rhodium trifluoride (RhF3) [R-3c], at 300 K
functional: r²SCAN
phonon thermal conductivity along the a axis: 22 W/m-K
lattice thermal conductivity along the b axis: 22 W/m-K
c-axis lattice thermal conductivity: 35 W/m-K

Zn2OSe [I-42d], at 300 K
functional: r²SCAN
phonon thermal conductivity along the a axis: 11 W/m-K
lattice thermal conductivity along the b axis: 11 W/m-K
c-axis lattice thermal conductivity: 12 W/m-K

hexagonal FeInO3 [P63/mmc], at 300 K
functional: r2SCAN+U
lattice contribution to the thermal conductivity: 21 W/m-K
isotopically pure lattice thermal conductivity: 21 W/m-K
lattice thermal conductivity κ_L for 100 nm grains: 11 W/m-K
phononic thermal diffusivity: 7.7 mm²/s
constant-volume heat capacity: 2.73 MJ/(m³ K)
heat-capacity-weighted anharmonic phonon linewidth as a percentage of frequency: 1.5

CdInSbTe [R3m], at 300 K
functional: r2SCAN+rVV10
lattice contribution to the thermal conductivity: 5.3 W/m-K
isotopically pure lattice thermal conductivity: 5.4 W/m-K
lattice thermal conductivity κ_L for 100 nm grains: 2.7 W/m-K
phononic thermal diffusivity: 4.6 mm²/s
constant-volume heat capacity: 1.16 MJ/(m³ K)
heat-capacity-weighted anharmonic phonon linewidth as a percentage of frequency: 1.9